First-principles data

In the lab, K (Im-3m) shows a linear thermal expansion coefficient of 82.8 10⁻⁶/K (bcc, 294 K), a Grüneisen parameter of 1.34 (298 K, from thermal expansion data), a heat capacity of 29.58 J/(mol K) (298.15 K) and a standard entropy of 64.18 J/(mol K) (298.15 K). PBEsol gives bcc potassium (K) (remark: doubtful) a directionally averaged linear coefficient of thermal expansion (CTE) at 300 K of 63.56 ppm/K, a macroscopic Grüneisen parameter at 300 K of 1.194, a CP(T = 300 K) of 27.07 J/(mol K) and an entropy (298.15 K) of 62.33 J/(mol K).